Calculated properties

formula, space group, case, expt., theory, remark, result
Ba₅Nb₂.₅Ta₁.₅O₁₅, P3̄m1, random mixed crystal, -, r²SCAN, -, heat of formation -3.25 eV per atom
wurtz-kesterite Li₂ZnSnSe₄, -, based on the r2SCAN crystal structure, band gap 1.87 eV (monoclinic), CAM-B3LYP, -, calculated lowest direct bandgap 5.11 eV
silver indium aluminum telluride Ag₃InAl₂Te₆, I4̄, (110) surface plane, -, "HSE06, as a correction to r2SCAN+rVV10", -, surface ionization potential from the HSE06 hybrid functional 5.59 eV; surface hybrid-functional (HSE06) electron affinity at the most stable facet 3.75 eV
Sr8PtSi2O14, C2, "O vacancy, site 4c at 0.04 0.5 0.76", -, r2SCAN with HSE06 band edges, further charges may be stable, number of unpaired electrons in the +1 charge state 1; number of unpaired electrons in the 0 charge state 0.00